| crystal | space group | theory | remark | result |
|---|---|---|---|---|
| Al₃B₃As₄Sb₂ | P3m1, No. 156 | DFT (PBEsol) | - | cell volume (12 atoms) 236.0 Å³ |
| SrLaAgAl | F-43m | WC | - | conventional cell volume (Z = 4) 443.8 Å³ |
| Cs₆HI₃Cl₂ | C2/m, No. 12 | r2SCAN+rVV10 | - | unit cell volume (Z = 2) 1120 Å³ |
| MgYAu₄Zn₂ | R-3m, No. 166 | MACE-MPA-0 (machine-learned potential) | - | unit cell volume (hexagonal axes, 24 atoms) 449.6 Å³ |
| double perovskite Cs2CuBiCl6 | Fm-3m | WC | - | unit cell volume 1114 Å³; number of atoms in the cell 40; volume per atom 27.84 Å³ |
| InAl3P3Sb | P3m1 | PBE0 | - | cell volume 190.2 Å³; number of formula units Z 1 |
| K₄CaCl₆ | R-3c, No. 167 | r2SCAN+rVV10 | - | conventional cell volume (hexagonal axes, 66 atoms) 1898 Å³; volume per atom 28.75 Å³ |
| ordered Ba₀.₃₇₅Sr₀.₆₂₅ | I4/mmm, No. 139 | DFT (PBEsol) | - | cell volume (16 atoms) 880.8 Å³ |
| Al5Sb3Se3 | Pmm2 | HSE06 hybrid DFT | - | unit cell volume (Z = 1) 313.1 Å³ |
| L21 TiFe₂Ge | - | PET-OMat-S (machine-learned potential) | - | cell volume V (16 atoms) 193.3 Å³; volume per atom 12.08 Å³ |
| LaRuCrSi₂ | I-4m2, No. 119 | DFT-LDA | - | unit cell volume (10 atoms) 168.7 Å³; volume per atom 16.87 Å³ |
| In₃PAsSb | Cm, No. 8 | DFT (PBEsol) | - | unit cell volume (Z = 2) 350.3 Å³ |
| K2NiCl4 | P4/mmm | r2SCAN meta-GGA | - | volume of the conventional unit cell 198.5 Å³; number of formula units Z 1 |
| Al3As2Sb | C222 | DFT (PBEsol) | - | conventional cell volume 598.3 Å³; number of atoms in the cell 24 |
| Zn₂W₃O₈ | R-3m, No. 166 | r2SCAN+U | - | conventional cell volume (hexagonal axes, 78 atoms) 879.8 Å³ |
| HfNi₇ | P-6m2, No. 187 | DFT-LDA | doubtful | volume of the conventional unit cell (8 atoms) 87.79 Å³ |
| C15 HfZn₂ | Fd-3m, No. 227 | RPBE | - | unit cell volume 409.4 Å³; number of atoms in the cell 24; volume per atom 17.06 Å³ |
| Na₂GeOS₂ | Cmc2₁, No. 36 | r2SCAN meta-GGA | - | unit cell volume 499.7 Å³; number of formula units Z 4 |
| W₅OsSi₂ | P4mm, No. 99 | DFT-LDA | - | unit-cell volume 115.1 Å³; number of atoms in the cell 8 |
| C15 LaRh2 | Fd-3m | SCAN | - | unit-cell volume (24 atoms) 442.8 Å³ |
| V₃B₄ | Immm, No. 71 | MACE-MPA-0 (machine-learned potential) | - | cell volume (Z = 2) 120.6 Å³; volume per atom 8.613 Å³ |
| SrCaNI | R3m | PET-MAD-S 1.6 (machine-learned potential) | - | unit-cell volume (hexagonal axes) 298.3 Å³; number of atoms in the cell 12; volume per atom 24.86 Å³ |
| CaLaPTe | R3m, No. 160 | SG4 | - | unit cell volume (hexagonal axes) 345.0 Å³; number of atoms in the cell 12 |
| Mg₃HgO₄ | Imm2, No. 44 | r2SCAN meta-GGA | - | cell volume 200.6 Å³; number of formula units Z 2; volume per atom 12.54 Å³ |